Simulation summary

When orthorhombic Sc4GeCBi [Cmcm, orthorhombic] is calculated with r²SCAN, the 2p-projected electron count per C site in the occupied bands is 3.5, the occupied C 2p band centre relative to E_F is -3.21 eV, the 6s-projected electron count per Bi site in the occupied bands is 1.6, the occupied Bi 6s band centre relative to E_F is -11.92 eV, the 6p-projected electron count per Bi site in the occupied bands is 4.0 and the occupied Bi 6p band centre relative to E_F is -3.43 eV.

When Sr2Cu4AuAs3 [P-4m2] is calculated with r²SCAN, the 4p-projected electron count per As site in the occupied bands is 4.4 and the occupied As 4p band centre relative to E_F is -3.34 eV.

When orthorhombic SnInY [Cmcm, orthorhombic] is calculated with r²SCAN, the 5s-projected electron count per Sn site in the occupied bands is 1.4, the occupied Sn 5s band centre relative to E_F is -7.24 eV, the 5p-projected electron count per Sn site in the occupied bands is 2.7 and the occupied Sn 5p band centre relative to E_F is -2.38 eV.

We ran r²SCAN on rhombohedral ordered Cs0.5K0.5ClO4 [R-3m, rhombohedral] and found that its 5p-projected electron count per Cs site in the occupied bands is 6.0, its barycentre of the filled part of the Cs 5p band referenced to the valence band edge E_v is -5.19 eV, its 3p-projected electron count per K site in the occupied bands is 6.0, its barycentre of the filled part of the K 3p band referenced to the valence band edge E_v is -10.50 eV, its 3p-projected electron count per Cl site in the occupied bands is 1.4 and its barycentre of the filled part of the Cl 3p band referenced to the valence band edge E_v is -6.98 eV.